First-principles data

At the r2SCAN shifted to the HSE06 gap + spin-orbit coupling level, HgInAlTe4 (I-4) shows a refractive index at 589 nm (across c) of 3.70 and a refractive index at 589 nm (along c) of 3.54.